formula, symmetry, method, remark, result
MoRu4Ga3, No. 139, r2SCAN, -, C11 393 GPa; C12 174 GPa; C13 179 GPa; C33 391 GPa; C44 105 GPa; C66 109 GPa
Er2Mo2C3, No. 12, r2SCAN, -, C46 -16.3 GPa
ScHf2ZrAs4, P2/m, r2SCAN, -, C44 99.3 GPa; C55 98.7 GPa; C66 71.1 GPa; C15 -39.1 GPa; C25 39.3 GPa; C35 -0.3 GPa
Tl2Ni(SO4)2·6H2O, P21/c, r²SCAN+U, -, C44 9.1 GPa; C55 14.0 GPa; C66 5.7 GPa; C15 -6.3 GPa; C25 0.4 GPa; C35 -1.7 GPa
Sc3As2Te, No. 194, r2SCAN, -, C11 151 GPa; C12 47.2 GPa; C13 53.9 GPa; C33 142 GPa; C44 68.5 GPa
La2BC2, C2/m, r2SCAN, elastically unstable, C11 195 GPa; C12 47.7 GPa; C13 37.2 GPa; C22 207 GPa; C23 29.9 GPa; C33 288 GPa
C14H18N4O12Zn, No. 2, r²SCAN+rVV10, -, C24 4.4 GPa; C25 4.6 GPa; C26 -11.2 GPa; C34 3.6 GPa; C35 5.5 GPa; C36 7.3 GPa
HfTeSe4, No. 12, r²SCAN+rVV10, -, C11 38.6 GPa; C12 9.1 GPa; C13 27.3 GPa; C22 109 GPa; C23 24.3 GPa; C33 74.7 GPa
Pb2MnReO6, No. 107, r²SCAN+U, -, C11 177 GPa; C12 44.5 GPa; C13 55.1 GPa; C33 72.2 GPa; C44 27.6 GPa; C66 36.2 GPa
Pd3AgSb, No. 11, r2SCAN, -, C44 17.3 GPa; C55 17.6 GPa; C66 36.5 GPa; C15 -7.8 GPa; C25 6.8 GPa; C35 5.2 GPa
LaV2Al20, Fd-3m, r2SCAN, -, C11 180 GPa; C12 57.3 GPa; C44 71.7 GPa
MgPd6Si4, P-6m2, r2SCAN, -, C11 238 GPa; C12 119 GPa; C13 155 GPa; C33 168 GPa; C44 55.7 GPa
La2Cu2As3O, No. 11, r2SCAN, -, C11 140 GPa; C12 39.6 GPa; C13 75.4 GPa; C22 147 GPa; C23 76.3 GPa; C33 87.3 GPa
La2PtSn2, No. 12, r2SCAN, -, C44 43.5 GPa; C55 26.2 GPa; C66 34.9 GPa; C15 -3.6 GPa; C25 8.5 GPa; C35 3.3 GPa
Na5Ho4Si4O16F, No. 82, r2SCAN, -, C16 -7.8 GPa
w-BN, No. 186, r2SCAN, -, C11 977 GPa; C12 135 GPa; C13 59.4 GPa; C33 1064 GPa; C44 350 GPa